Calculated properties

ScNbO4 in Cmc21, +2.4% biaxial strain in the (001) plane by PET-MAD-S 1.6 (machine-learned potential) -> lowest zone-center optical phonon frequency (negative if imaginary) -57.23 cm-1